We ran r2SCAN+rVV10 on CdBeTe2 (No. 33) and found that its second-order elastic constant C11 is 81.5 GPa, its second-order elastic constant C12 is 37.7 GPa, its second-order elastic constant C13 is 26.9 GPa, its second-order elastic constant C22 is 86.0 GPa, its second-order elastic constant C23 is 29.9 GPa and its second-order elastic constant C33 is 101 GPa.
We ran hybrid DFT (HSE06) on S replacing O in a-Ga2O3 (remark: this method missed its lab check; a learned potential made the glass; only 2 of 6 sites gave a value) and found that its 1σ site-to-site variation in the vertical trap level above EV, charge state change +1 to +2 is 0.40 eV.
When TiNiAl6 (No. 12) is calculated with EAM (force field) (remark: doubtful: it relaxed to a cell whose proportions differ from the given one's by over 8%), the mean atomic volume is 16.2 Å³/atom.
When vanadyl arsenate (No. 62) is calculated with DFT (r2SCAN) (remark: has imaginary modes), the maximum imaginary frequency in the phonon spectrum (given as negative) is -40 cm^-1 and the highest phonon frequency ω_max is 1091 cm^-1.
When HfZr2Sb3 (No. 63) is calculated with DFT (r2SCAN), the bulk modulus is 99 GPa.
We ran DFT (r2SCAN) on Sc6CoSb2 (No. 189) and found that its bulk modulus is 78 GPa.
When In2Al3PAs4 (No. 119) is calculated with r2SCAN+D3(BJ)-ATM, the reciprocal of the direction-averaged inverse hole effective mass is 0.218 m_0.
We ran DFT (r2SCAN) on Ba2BiZnO6 (No. 225) and found that its square root of the Fermi-surface average of v_F² is 2.34 10⁵ m/s, its plasma frequency for light polarized along a is 2.33 eV, its ħω_p,b is 2.33 eV and its ħω_p,c is 2.33 eV.